First-principles data

Crystal, Symmetry, Functional, Remark, "Energy of mixing ΔE_mix (reference states: ZnTe and CdTe, both in space group P63mc) [meV/atom]"
Cd5 Te6 Zn1, P31m, HSE06 hybrid DFT, doubtful: it includes the strain energy of another functional's geometry, 3.534